Simulation summary

## CuZn3InS5 [No. 1]
r²SCAN results
average Bader charge of Cu: 0.53 e
average Bader charge of Zn: 0.96 e
average Bader charge of In: 1.34 e
average Bader charge of S: -0.95 e

## Nb3Ir2Se10 [No. 2]
r2SCAN+rVV10 results
average Bader charge of Ir: 0.14 e
average Bader charge of Nb: 1.64 e
average Bader charge of Se: -0.52 e

## Tl3Y2BiS6 [No. 12]
r2SCAN+rVV10 results
average Bader charge of Tl: 0.61 e
average Bader charge of Y: 2.02 e
average Bader charge of Bi: 1.37 e
average Bader charge of S: -1.21 e

## C12H16CoN2O6 [C2/c]
r2SCAN+rVV10 results
average Bader charge of N: -1.33 e
average Bader charge of H: 0.22 e
average Bader charge of Co: 1.43 e
average Bader charge of C: 0.45 e
average Bader charge of O: -1.27 e

## K2HfBr5Cl [No. 107]
r2SCAN+rVV10 results
average Bader charge of K: 0.89 e
average Bader charge of Hf: 2.35 e
average Bader charge of Br: -0.68 e
average Bader charge of Cl: -0.71 e

## Rb3Pu2HfS6 [C2/m]
r2SCAN+rVV10 results
average Bader charge of Rb: 0.79 e
average Bader charge of Pu: 1.70 e
average Bader charge of Hf: 2.21 e
average Bader charge of S: -1.33 e

## Ta4NbGeB2 [No. 140]
r²SCAN results
average Bader charge of Ta: 0.94 e
average Bader charge of Nb: 0.63 e
average Bader charge of Ge: -1.52 e
average Bader charge of B: -1.44 e

## C10H13N3O3 [No. 2]
r2SCAN+rVV10 results
average Bader charge of C: 0.31 e
average Bader charge of H: 0.13 e
average Bader charge of O: -0.79 e
average Bader charge of N: -0.80 e

## Na2ZnSi2S6 [No. 9]
r²SCAN results
average Bader charge of Na: 0.88 e
average Bader charge of Zn: 0.96 e
average Bader charge of Si: 2.69 e
average Bader charge of S: -1.35 e

## CuNiPtO4 [No. 74]
r2SCAN+U results
average Bader charge of Cu: 1.16 e
average Bader charge of Ni: 1.34 e
average Bader charge of Pt: 1.60 e
average Bader charge of O: -1.02 e

## Tl2PdI2Cl4 [C2/m]
r2SCAN+rVV10 results
average Bader charge of Tl: 0.74 e
average Bader charge of Pd: 0.68 e
average Bader charge of I: -0.05 e
average Bader charge of Cl: -0.52 e

## Ba3Ca5 [No. 99]
r²SCAN results
average Bader charge of Ba: 0.53 e
average Bader charge of Ca: -0.32 e